Calculated properties

Calculations on nitrogen replacing oxygen in ordered LiTa0.5Nb0.5O3 (space group R3) (site 9b, x/a = 0.05, y/b = 0.7, z/c = 0.28) with r²SCAN with HSE06 band edges yield an emission bandwidth at 300 K for electron capture by a center of charge 0 of 0.72 eV.

Calculations on GaNi12B5 (space group Immm) with r2SCAN yield a cell volume per atom of 9.2 A^3/atom.